Simulation summary

Holes in the valence band of Hg2CdTe2S [No. 36] was studied in r2SCAN + SOC (remark: The undoped crystal's own electrons and holes change the coefficient by 10 μV/K or more up to 10¹⁸ per cm³ at 300 K, up to 10¹⁹ at 600 K and up to 10²⁰ at 900 K, and the second set's often at heavier doping and lower temperature too. Those values, of which some even have their sign reversed, hang on the gap, and on giving electrons and holes the same relaxation time. r2SCAN usually makes a gap too narrow. HSE06 gives these bands a gap of 0.47 eV), where its absolute Seebeck coefficient S(T = 600 K) at doping level N = 1e+18 cm⁻³ equals -98 μV K⁻¹, its absolute Seebeck coefficient S(T = 600 K) at doping level N = 1e+19 cm⁻³ equals 150 μV K⁻¹, its absolute Seebeck coefficient S(T = 600 K) at doping level N = 1e+20 cm⁻³ equals 201 μV K⁻¹ and its absolute Seebeck coefficient S(T = 600 K) at doping level N = 1e+21 cm⁻³ equals 68 μV K⁻¹.

Within r2SCAN + SOC, n-type carriers in ordered Cd0.25Zn0.75Se [No. 215] is found to have an absolute Seebeck coefficient S(T = 600 K) at doping level N = 1e+18 cm⁻³ of -316 μV K⁻¹, an absolute Seebeck coefficient S(T = 600 K) at doping level N = 1e+19 cm⁻³ of -140 μV K⁻¹ and an absolute Seebeck coefficient S(T = 600 K) at doping level N = 1e+20 cm⁻³ of -43 μV K⁻¹.

Within r2SCAN + SOC, holes in the valence band of BiScSe3 [No. 11] (remark: The undoped crystal's own electrons and holes change the coefficient by 10 μV/K or more up to 10¹⁸ per cm³ at 600 K and up to 10¹⁹ at 900 K, and the second set's often at heavier doping and lower temperature too. Those values hang on the gap, and on giving electrons and holes the same relaxation time. r2SCAN usually makes a gap too narrow. HSE06 gives these bands a gap of 0.84 eV) is found to have an absolute Seebeck coefficient S(T = 600 K) at doping level N = 1e+18 cm⁻³ of 529 μV K⁻¹, an absolute Seebeck coefficient S(T = 600 K) at doping level N = 1e+19 cm⁻³ of 357 μV K⁻¹, an absolute Seebeck coefficient S(T = 600 K) at doping level N = 1e+20 cm⁻³ of 168 μV K⁻¹ and an absolute Seebeck coefficient S(T = 600 K) at doping level N = 1e+21 cm⁻³ of 58 μV K⁻¹.

Holes in the valence band of SrMgF4 [No. 63] was studied in HSE06 + SOC (remark: The holes are so heavy that they may hop rather than move in bands, which the calculation assumes), where its absolute Seebeck coefficient S(T = 600 K) at doping level N = 1e+18 cm⁻³ equals 871 μV K⁻¹, its absolute Seebeck coefficient S(T = 600 K) at doping level N = 1e+19 cm⁻³ equals 672 μV K⁻¹, its absolute Seebeck coefficient S(T = 600 K) at doping level N = 1e+20 cm⁻³ equals 474 μV K⁻¹ and its absolute Seebeck coefficient S(T = 600 K) at doping level N = 1e+21 cm⁻³ equals 276 μV K⁻¹.

Within r2SCAN + SOC, electrons in ZrGeTe [P4/nmm] (remark: The undoped crystal's own electrons and holes change the coefficient by 10 μV/K or more up to 10²¹ per cm³ at 300 K, up to 10²¹ at 600 K and up to 10²¹ at 900 K, and the second set's often at heavier doping and lower temperature too. Those values, of which some even have their sign reversed, hang on the overlap, and on giving electrons and holes the same relaxation time. r2SCAN can close a real gap. HSE06 gives these bands no gap) is found to have an absolute Seebeck coefficient S(T = 600 K) at doping level N = 1e+21 cm⁻³ of 2 μV K⁻¹.

N-type carriers in ordered Ba1.5Sr0.5CaWO6 [No. 1] was studied in HSE06 + SOC, where its absolute Seebeck coefficient S(T = 600 K) at doping level N = 1e+18 cm⁻³ equals -691 μV K⁻¹, its absolute Seebeck coefficient S(T = 600 K) at doping level N = 1e+19 cm⁻³ equals -493 μV K⁻¹, its absolute Seebeck coefficient S(T = 600 K) at doping level N = 1e+20 cm⁻³ equals -298 μV K⁻¹ and its absolute Seebeck coefficient S(T = 600 K) at doping level N = 1e+21 cm⁻³ equals -116 μV K⁻¹.

Holes in the valence band of Ca2N2F [No. 15] was studied in HSE06 + SOC, where its absolute Seebeck coefficient S(T = 600 K) at doping level N = 1e+18 cm⁻³ equals 1 μV K⁻¹, its absolute Seebeck coefficient S(T = 600 K) at doping level N = 1e+19 cm⁻³ equals 1 μV K⁻¹, its absolute Seebeck coefficient S(T = 600 K) at doping level N = 1e+20 cm⁻³ equals 1 μV K⁻¹ and its absolute Seebeck coefficient S(T = 600 K) at doping level N = 1e+21 cm⁻³ equals 0 μV K⁻¹.

Electrons in Be2PN3 [Cmc21] was studied in r2SCAN + SOC, where its absolute Seebeck coefficient S(T = 600 K) at doping level N = 1e+18 cm⁻³ equals -529 μV K⁻¹, its absolute Seebeck coefficient S(T = 600 K) at doping level N = 1e+19 cm⁻³ equals -334 μV K⁻¹, its absolute Seebeck coefficient S(T = 600 K) at doping level N = 1e+20 cm⁻³ equals -167 μV K⁻¹ and its absolute Seebeck coefficient S(T = 600 K) at doping level N = 1e+21 cm⁻³ equals -106 μV K⁻¹.

Holes in Ba2AuAs [Fm-3m] was studied in HSE06 + SOC, where its absolute Seebeck coefficient S(T = 600 K) at doping level N = 1e+18 cm⁻³ equals 645 μV K⁻¹, its absolute Seebeck coefficient S(T = 600 K) at doping level N = 1e+19 cm⁻³ equals 450 μV K⁻¹, its absolute Seebeck coefficient S(T = 600 K) at doping level N = 1e+20 cm⁻³ equals 261 μV K⁻¹ and its absolute Seebeck coefficient S(T = 600 K) at doping level N = 1e+21 cm⁻³ equals 117 μV K⁻¹.

Within r2SCAN + SOC, n-type carriers in Ba8Bi4OF2 [No. 139] (remark: The undoped crystal's own electrons and holes change the coefficient by 10 μV/K or more up to 10¹⁹ per cm³ at 300 K, up to 10²⁰ at 600 K and up to 10²⁰ at 900 K, and the second set's often at heavier doping and lower temperature too. Those values, of which some even have their sign reversed, hang on the gap, and on giving electrons and holes the same relaxation time. r2SCAN usually makes a gap too narrow. HSE06 gives these bands a gap of 0.38 eV) is found to have an absolute Seebeck coefficient S(T = 600 K) at doping level N = 1e+18 cm⁻³ of 54 μV K⁻¹, an absolute Seebeck coefficient S(T = 600 K) at doping level N = 1e+19 cm⁻³ of 16 μV K⁻¹ and an absolute Seebeck coefficient S(T = 600 K) at doping level N = 1e+20 cm⁻³ of -95 μV K⁻¹.

Holes in the valence band of cubic perovskite CsSrCl3 was studied in r2SCAN + SOC, where its absolute Seebeck coefficient S(T = 600 K) at doping level N = 1e+18 cm⁻³ equals 815 μV K⁻¹, its absolute Seebeck coefficient S(T = 600 K) at doping level N = 1e+19 cm⁻³ equals 616 μV K⁻¹, its absolute Seebeck coefficient S(T = 600 K) at doping level N = 1e+20 cm⁻³ equals 418 μV K⁻¹ and its absolute Seebeck coefficient S(T = 600 K) at doping level N = 1e+21 cm⁻³ equals 221 μV K⁻¹.

Within r2SCAN + SOC, n-type carriers in Ba5Cd2Sb4O2 [No. 12] (remark: The undoped crystal's own electrons and holes change the coefficient by 10 μV/K or more up to 10¹⁸ per cm³ at 300 K, up to 10¹⁹ at 600 K and up to 10²⁰ at 900 K, and the second set's often at heavier doping and lower temperature too. Those values hang on the gap, and on giving electrons and holes the same relaxation time. r2SCAN usually makes a gap too narrow. HSE06 gives these bands a gap of 0.37 eV) is found to have an absolute Seebeck coefficient S(T = 600 K) at doping level N = 1e+18 cm⁻³ of -86 μV K⁻¹, an absolute Seebeck coefficient S(T = 600 K) at doping level N = 1e+19 cm⁻³ of -159 μV K⁻¹ and an absolute Seebeck coefficient S(T = 600 K) at doping level N = 1e+20 cm⁻³ of -142 μV K⁻¹.

Within r2SCAN + SOC, holes in IrAsP [P21/c] (remark: The undoped crystal's own electrons and holes change the coefficient by 10 μV/K or more up to 10¹⁸ per cm³ at 900 K, and the second set's often at heavier doping and lower temperature too. Those values hang on the gap, and on giving electrons and holes the same relaxation time. r2SCAN usually makes a gap too narrow. HSE06 gives these bands a gap of 1.30 eV) is found to have an absolute Seebeck coefficient S(T = 600 K) at doping level N = 1e+18 cm⁻³ of 578 μV K⁻¹, an absolute Seebeck coefficient S(T = 600 K) at doping level N = 1e+19 cm⁻³ of 382 μV K⁻¹, an absolute Seebeck coefficient S(T = 600 K) at doping level N = 1e+20 cm⁻³ of 208 μV K⁻¹ and an absolute Seebeck coefficient S(T = 600 K) at doping level N = 1e+21 cm⁻³ of 103 μV K⁻¹.

Within HSE06 + SOC, holes in the valence band of BaAu2SnS4 [No. 20] is found to have an absolute Seebeck coefficient S(T = 600 K) at doping level N = 1e+18 cm⁻³ of 498 μV K⁻¹, an absolute Seebeck coefficient S(T = 600 K) at doping level N = 1e+19 cm⁻³ of 302 μV K⁻¹ and an absolute Seebeck coefficient S(T = 600 K) at doping level N = 1e+20 cm⁻³ of 128 μV K⁻¹.

N-type carriers in orthorhombic DyAlO3 was studied in r2SCAN + SOC, where its absolute Seebeck coefficient S(T = 600 K) at doping level N = 1e+18 cm⁻³ equals -690 μV K⁻¹, its absolute Seebeck coefficient S(T = 600 K) at doping level N = 1e+19 cm⁻³ equals -492 μV K⁻¹, its absolute Seebeck coefficient S(T = 600 K) at doping level N = 1e+20 cm⁻³ equals -295 μV K⁻¹ and its absolute Seebeck coefficient S(T = 600 K) at doping level N = 1e+21 cm⁻³ equals -118 μV K⁻¹.

Holes in the valence band of Hf3PN6 [No. 36] was studied in r2SCAN + SOC (remark: The undoped crystal's own electrons and holes change the coefficient by 10 μV/K or more up to 10²¹ per cm³ at 300 K, up to 10²¹ at 600 K and up to 10²¹ at 900 K, and the second set's often at heavier doping and lower temperature too. Those values, of which some even have their sign reversed, hang on the overlap, and on giving electrons and holes the same relaxation time. r2SCAN can close a real gap. HSE06 gives these bands no gap), where its absolute Seebeck coefficient S(T = 600 K) at doping level N = 1e+18 cm⁻³ equals -2 μV K⁻¹, its absolute Seebeck coefficient S(T = 600 K) at doping level N = 1e+19 cm⁻³ equals -2 μV K⁻¹, its absolute Seebeck coefficient S(T = 600 K) at doping level N = 1e+20 cm⁻³ equals -2 μV K⁻¹ and its absolute Seebeck coefficient S(T = 600 K) at doping level N = 1e+21 cm⁻³ equals -5 μV K⁻¹.

Within HSE06 + SOC, electrons in SrSiF6 [R-3m] is found to have an absolute Seebeck coefficient S(T = 600 K) at doping level N = 1e+18 cm⁻³ of -495 μV K⁻¹, an absolute Seebeck coefficient S(T = 600 K) at doping level N = 1e+19 cm⁻³ of -300 μV K⁻¹ and an absolute Seebeck coefficient S(T = 600 K) at doping level N = 1e+20 cm⁻³ of -125 μV K⁻¹.

Within HSE06 + SOC, n-type carriers in tetragonal LaVO4 is found to have an absolute Seebeck coefficient S(T = 600 K) at doping level N = 1e+18 cm⁻³ of -600 μV K⁻¹, an absolute Seebeck coefficient S(T = 600 K) at doping level N = 1e+19 cm⁻³ of -402 μV K⁻¹, an absolute Seebeck coefficient S(T = 600 K) at doping level N = 1e+20 cm⁻³ of -212 μV K⁻¹ and an absolute Seebeck coefficient S(T = 600 K) at doping level N = 1e+21 cm⁻³ of -71 μV K⁻¹.

Holes in SrCaO2 [P4/mmm] was studied in HSE06 + SOC, where its absolute Seebeck coefficient S(T = 600 K) at doping level N = 1e+18 cm⁻³ equals 817 μV K⁻¹, its absolute Seebeck coefficient S(T = 600 K) at doping level N = 1e+19 cm⁻³ equals 619 μV K⁻¹, its absolute Seebeck coefficient S(T = 600 K) at doping level N = 1e+20 cm⁻³ equals 423 μV K⁻¹ and its absolute Seebeck coefficient S(T = 600 K) at doping level N = 1e+21 cm⁻³ equals 240 μV K⁻¹.

N-type carriers in Ag3InAl2Se6 [No. 82] was studied in r2SCAN + SOC, where its absolute Seebeck coefficient S(T = 600 K) at doping level N = 1e+18 cm⁻³ equals -343 μV K⁻¹, its absolute Seebeck coefficient S(T = 600 K) at doping level N = 1e+19 cm⁻³ equals -162 μV K⁻¹ and its absolute Seebeck coefficient S(T = 600 K) at doping level N = 1e+20 cm⁻³ equals -46 μV K⁻¹.

Within r2SCAN + SOC, holes in the valence band of ordered AgIn0.5Ga0.5Te2 [No. 82] (remark: The undoped crystal's own electrons and holes change the coefficient by 10 μV/K or more up to 10¹⁸ per cm³ at 600 K and up to 10¹⁹ at 900 K, and the second set's often at heavier doping and lower temperature too. Those values hang on the gap, and on giving electrons and holes the same relaxation time. r2SCAN usually makes a gap too narrow. HSE06 gives these bands a gap of 0.93 eV) is found to have an absolute Seebeck coefficient S(T = 600 K) at doping level N = 1e+18 cm⁻³ of 529 μV K⁻¹, an absolute Seebeck coefficient S(T = 600 K) at doping level N = 1e+19 cm⁻³ of 350 μV K⁻¹, an absolute Seebeck coefficient S(T = 600 K) at doping level N = 1e+20 cm⁻³ of 176 μV K⁻¹ and an absolute Seebeck coefficient S(T = 600 K) at doping level N = 1e+21 cm⁻³ of 64 μV K⁻¹.

Electrons in Sc2Se3 [R-3] was studied in r2SCAN + SOC (remark: The undoped crystal's own electrons and holes change the coefficient by 10 μV/K or more up to 10¹⁸ per cm³ at 900 K, and the second set's often at heavier doping and lower temperature too. Those values hang on the gap, and on giving electrons and holes the same relaxation time. r2SCAN usually makes a gap too narrow. HSE06 gives these bands a gap of 1.68 eV), where its absolute Seebeck coefficient S(T = 600 K) at doping level N = 1e+18 cm⁻³ equals -732 μV K⁻¹, its absolute Seebeck coefficient S(T = 600 K) at doping level N = 1e+19 cm⁻³ equals -534 μV K⁻¹, its absolute Seebeck coefficient S(T = 600 K) at doping level N = 1e+20 cm⁻³ equals -335 μV K⁻¹ and its absolute Seebeck coefficient S(T = 600 K) at doping level N = 1e+21 cm⁻³ equals -133 μV K⁻¹.

Within HSE06 + SOC, holes in the valence band of AsS2 [No. 4] is found to have an absolute Seebeck coefficient S(T = 600 K) at doping level N = 1e+18 cm⁻³ of 617 μV K⁻¹, an absolute Seebeck coefficient S(T = 600 K) at doping level N = 1e+19 cm⁻³ of 419 μV K⁻¹, an absolute Seebeck coefficient S(T = 600 K) at doping level N = 1e+20 cm⁻³ of 229 μV K⁻¹ and an absolute Seebeck coefficient S(T = 600 K) at doping level N = 1e+21 cm⁻³ of 80 μV K⁻¹.

Within HSE06 + SOC, holes in the valence band of Hg2ZnS3 [No. 156] is found to have an absolute Seebeck coefficient S(T = 600 K) at doping level N = 1e+18 cm⁻³ of 634 μV K⁻¹, an absolute Seebeck coefficient S(T = 600 K) at doping level N = 1e+19 cm⁻³ of 436 μV K⁻¹, an absolute Seebeck coefficient S(T = 600 K) at doping level N = 1e+20 cm⁻³ of 242 μV K⁻¹ and an absolute Seebeck coefficient S(T = 600 K) at doping level N = 1e+21 cm⁻³ of 78 μV K⁻¹.